Computed values

formula	space group	theory	result
triclinic AuPSe4	P-1	r2SCAN+rVV10	effective mass of electrons at an angle of 13° to [1−1−1] 0.61 m_0; effective mass of electrons at an angle of 18° to [1−11] 1.0 m_0; effective mass of electrons at an angle of 6° to [110] 1.5 m_0
triclinic TlMn2SnO6	P1	r2SCAN+U	effective mass of electrons at an angle of 15° to [1−10] 0.30 m_0; electron effective mass along a direction 19° from the reciprocal axis c* 0.31 m_0; effective mass of electrons at an angle of 12° to [110] 0.33 m_0
C14H16BrNO4	P21	r2SCAN+rVV10	me* along b 5.0 m_0; a-axis electron effective mass 20 m_0
TlCrCl3	Pnma	r2SCAN+U+rVV10	c-axis electron effective mass 1.2 m_0; me* along b 1.8 m_0; a-axis electron effective mass 1.9 m_0
hexagonal indium formate	P63	r2SCAN+rVV10	electron effective mass in the ab plane 18 m_0; c-axis electron effective mass 31 m_0
monoclinic K2NbCl4F2	C2/m	r2SCAN+rVV10	me* along b 6.8 m_0; a-axis electron effective mass 9.9 m_0
monoclinic PtSnS4	C2/m	r2SCAN+rVV10	me* along b 0.39 m_0; effective mass of electrons at an angle of 17° to [10−1] 0.91 m_0; effective mass of electrons at an angle of 16° to [101] 1.8 m_0
triclinic C16H28N2O5S	P1	r2SCAN+rVV10	effective mass of electrons at an angle of 3° to [1−1−1] 2.8 m_0; effective mass of electrons at an angle of 27° to [111] 8.9 m_0; effective mass of electrons at an angle of 8° to [01−1] 26 m_0
C10H9CuN3O6PV	P-1	r2SCAN+rVV10	me* (4° from [100]) 7.7 m_0; electron effective mass along a direction 4° from the reciprocal axis c* 36 m_0
NH4Y(SO4)2·H2O	P21/c	r2SCAN	me* at 12° from c 2.4 m_0; me* along b 5.0 m_0; me* at 12° from the (100) plane normal 5.7 m_0
triclinic ZnSnP2O7	P-1	r2SCAN	effective mass of electrons at an angle of 26° to [10−1] 0.48 m_0; effective electron mass along a direction 7° from [010] 1.3 m_0; effective mass of electrons at an angle of 15° to [101] 2.6 m_0
orthorhombic manganese orthoborate	Pnnm	r2SCAN+U	me* along b 0.40 m_0; c-axis electron effective mass 0.53 m_0; a-axis electron effective mass 0.54 m_0
BaMnCm2S5	I4/mcm	r2SCAN	electron effective mass in the ab plane 0.64 m_0; c-axis electron effective mass 1.8 m_0
monoclinic CaCm2Te4	P2/m	r2SCAN+rVV10	me* along b 0.31 m_0; me* along [101] 0.32 m_0; me* along [10−1] 2.5 m_0
C6H5O3N	P21/m	r2SCAN+rVV10	effective mass of electrons at an angle of 9° to [101] 1.3 m_0; me* along b 2.6 m_0; me* along [10−1] 8.0 m_0
tetragonal Ba2HfTiO6	P4mm	r2SCAN	electron effective mass in the ab plane 0.53 m_0; c-axis electron effective mass 5.7 m_0